tetragonal Pt2CoCr (P4/mmm, tetragonal) | r²SCAN | cell volume V 55.80 Å³ | number of formula units Z 1